{"compound": "molybdenum phosphide (MoP)", "space_group": "P6̄m2", "system": "neutral vacant molybdenum site (Va_Mo), at the Mo-rich extreme", "method": "r²SCAN", "defect formation energy (no ionic relaxation) [eV]": 2.62, "Δμ_tot [μ_B]": 0.0}
{"compound": "CdNa₂SiSe₄", "space_group": "I4̄2m", "method": "HSE", "theoretical E_g [eV]": 2.10}
{"compound": "LaScO3/SrHf0.75Ge0.25O3 on SrHf0.75Ge0.25O3(001)", "method": "a dielectric-dependent hybrid + spin-orbit coupling", "remark": "this method failed a lab check: barrier for electrons", "conduction band offset (second layer relative to the first layer) [eV]": -0.118}
{"compound": "cubic Rb₂O (111)/monoclinic Y₂S₃ (101̄) heterojunction", "method": "r2SCAN+rVV10 with HSE06 band edges", "valence band offset (film relative to the substrate) [eV]": 1.25, "conduction band offset (film relative to the substrate) [eV]": 1.66}
{"compound": "calcium magnesium bismuth chloride (CaMgBiCl)", "space_group": "R3̄m", "method": "DFT-LDA", "E_form [eV/atom]": -1.34}
{"compound": "W₂NCl₈", "space_group": "P1̄", "system": "chlorine-site sulfur (S_Cl) (site 4 of 4), substitution level 1/24", "method": "HSE", "remark": "doubtful: it includes the strain energy of another functional's geometry", "ΔE_sub [eV]": 0.96}
{"compound": "InAsO3", "space_group": "R3m", "method": "r²SCAN", "modulus of elasticity in shear [GPa]": 25, "Young's modulus [GPa]": 69}
{"compound": "LaRhBi", "space_group": "Pnma", "method": "r²SCAN", "electric field gradient V_zz at Bi [×10²¹ V/m²]": 16.2, "EFG asymmetry parameter η at the Bi site": 0.03, "abs(C_Q) for Bi [MHz]": 165, "frequency of the uppermost Bi NQR line [MHz]": 27.6}
{"compound": "intermetallic MgFe₂Rh₃", "space_group": "P4/mmm", "method": "r²SCAN", "⟨q_Bader⟩(Mg) [e]": 1.58, "⟨q_Bader⟩(Fe) [e]": 0.70, "⟨q_Bader⟩(Rh) [e]": -0.99}
{"compound": "La2CuScS5", "space_group": "Pnma", "method": "r2SCAN shifted to the HSE06 gap", "index of refraction for a-polarized light (589 nm)": 2.96, "n (E ∥ b, λ = 589 nm)": 3.01, "refractive index along the c axis at 589 nm": 2.96}
{"compound": "rubidium iodide (RbI)", "space_group": "P6₃/mmc", "method": "AFQMC", "E_coh per atom [eV/atom]": 2.804, "experiment": "RbI (Fm-3m): cohesive energy 515 kJ/mol (heats of formation)"}
{"compound": "erbium monosilicide (ErSi)", "space_group": "Cmcm", "method": "r²SCAN", "Drude plasma frequency in the a direction [eV]": 2.2, "plasma frequency along the b axis [eV]": 3.0, "ω_p (E ∥ c) [eV]": 5.8}
{"compound": "CsAsH", "space_group": "P1̄", "method": "r²SCAN", "V/N [Å³ per atom]": 29.6}
{"compound": "Ta4Nb3W", "space_group": "P4/mmm", "system": "+1.6% uniaxial strain along [100], other dimensions held", "method": "r²SCAN", "theoretical E_g [eV]": 0.00}
{"compound": "intermetallic Pd₂NiIn", "space_group": "Fm3̄m", "system": "double counting: fixed, kelvin: 600", "method": "PBEsol+DMFT at 600 K with a fixed double counting", "percentage of magnetic-ion-derived states at the poorer edge of the DMFT gap E_g, reported as 0 if E_g is zero or set by a wide band [%]": 0.00}
{"compound": "GaN channel with a Si₀.₆Ba₀.₄O₁.₆ dielectric", "method": "dielectric-dependent PBE0", "remark": "a learned potential made the glass", "theoretical band-gap energy of the gate insulator [eV]": 7.30}
{"compound": "FeAg₂GeS₄", "space_group": "I4̄", "method": "r²SCAN", "E_form [eV/atom]": -0.39}
{"compound": "ZnCoGd₂As₂O₂", "space_group": "P4̄m2", "method": "r²SCAN", "total magnetic moment per atom [μB per atom]": 0.00}
{"compound": "calcium silver chromium fluoride (CaAg₂CrF₈)", "space_group": "P2/m", "method": "r2SCAN+U", "energy above the convex hull [meV per atom]": 48, "density [g cm⁻³]": 4.48}
{"compound": "HfGeSe6", "space_group": "C2/m", "method": "r2SCAN + spin-orbit coupling", "hole-band spin splitting [meV]": 0.00, "VB spin-splitting coefficient α [eV Å]": 0.00, "spin splitting of the conduction band [meV]": 0.00, "conduction-band spin-splitting constant α [eV Å]": 0.00}
{"compound": "YbCaH₂Cl₂", "space_group": "P4mm", "system": "absolute temperature 600 K", "method": "r²SCAN", "cubic anharmonicity of the forces at classical thermal amplitudes as a percentage of the harmonic term": 26, "percentage contribution of four-phonon processes to the scattering of heat-carrying phonons": 17, "percentage of lattice thermal conductivity from wave-like tunnelling": 14}
{"compound": "intermetallic Mg₂Ir₃Ga₂", "space_group": "R3̄m", "method": "r²SCAN", "imaginary part of the interband dielectric function at 0.5 eV": 75, "imaginary part of the interband dielectric function at 0.75 eV": 49, "imaginary part of the interband dielectric function at 1 eV": 38, "imaginary part of the interband dielectric function at 1.25 eV": 28, "imaginary part of the interband dielectric function at 1.5 eV": 24, "imaginary part of the interband dielectric function at 2 eV": 18}
{"compound": "Cs₃PmP₂O₈", "space_group": "P3̄m1", "method": "r²SCAN", "density of states effective mass for electrons [mₑ]": 0.68, "300 K effective density of conduction-band states N_C [per cm³]": 1.4e+19, "ΔE to next CB [eV]": 0.43, "hole effective mass [mₑ]": 7.6, "m_dh* [mₑ]": 15, "valence band effective density of states N_v at room temperature [per cm³]": 1.4e+21}
{"compound": "SiH₂S", "space_group": "Amm2", "system": "(010) face", "method": "r2SCAN+rVV10", "surface IP [eV]": 6.24}
{"compound": "intermetallic Ti₅CoNi₄", "space_group": "P4/mmm", "method": "r²SCAN", "⟨q_Bader⟩(Ti) [e]": 1.31, "⟨q_Bader⟩(Co) [e]": -1.26, "⟨q_Bader⟩(Ni) [e]": -1.32}
{"compound": "(YₓLa₁₋ₓ)₂O₃ (x = 0.25)", "space_group": "Ia3̄", "system": "randomly substituted solid solution", "method": "r²SCAN", "V/N [Å³ per atom]": 17.5}
{"compound": "Ge2SSe3", "space_group": "Cm", "system": "-1.2% biaxial strain in the (001) plane", "method": "HSE06+D3(BJ)", "min. optical phonon freq. at Γ (imag. as negative) [cm^-1]": 67.67}
{"compound": "Mg₂PO₄Cl", "space_group": "Pna2₁", "system": "holes", "method": "HSE06 + spin-orbit coupling", "remark": "The holes are so heavy that they may hop rather than move in bands, which the calculation assumes", "Seebeck coefficient at 600 K and a carrier concentration of 1e+18 cm⁻³ [uV/K]": 877, "Seebeck coefficient at 600 K and a carrier concentration of 1e+19 cm⁻³ [uV/K]": 678, "Seebeck coefficient at 600 K and a carrier concentration of 1e+20 cm⁻³ [uV/K]": 480, "Seebeck coefficient at 600 K and a carrier concentration of 1e+21 cm⁻³ [uV/K]": 282}
{"compound": "nickel indium phosphide (Ni₇InP₂)", "space_group": "I4/mmm", "method": "r²SCAN", "average Bader volume of Ni [Å³]": 11.4, "average Bader volume of In [Å³]": 14.4, "average Bader volume of P [Å³]": 13.0}
{"compound": "ScCu3Zn2", "space_group": "P63/mmc", "method": "r²SCAN", "optical absorption per unit volume of a small spherical particle in water between 400 and 700 nm [μm²/μm³]": 24, "optical absorption per unit volume of a small spherical particle in water between 700 and 1350 nm [μm²/μm³]": 3.8}
{"compound": "BaSrCu4Si2", "space_group": "P-6m2", "method": "r²SCAN", "Ba 5p orbital occupancy per atom": 6.0, "Ba 5p-band center vs. E_F (occupied states) [eV]": -14.26, "Cu 3d orbital occupancy per atom": 9.8, "Cu 3d-band center vs. E_F (occupied states) [eV]": -3.65, "Si 3p orbital occupancy per atom": 3.9, "Si 3p-band center vs. E_F (occupied states) [eV]": -3.21}
{"compound": "α-Hg₃S₂Cl₂", "method": "r2SCAN+rVV10", "linear pressure coefficient of E_g [meV/GPa]": 9.3, "theoretical band gap volume deformation potential [eV]": -0.28, "theoretical volume deformation potential of the minimum direct band gap [eV]": -0.32, "B [GPa]": 30.5}